According to PBEsol+DMFT, WC-type ruthenium monoboride (RuB) has an electronic heat capacity coefficient γ of 1.382 mJ/(mol K²).

According to PBEsol+DMFT, VNi [P4/mmm] (+0.5% uniaxial strain along [001]) has an electronic heat capacity coefficient γ of 6.114 mJ/(mol K²).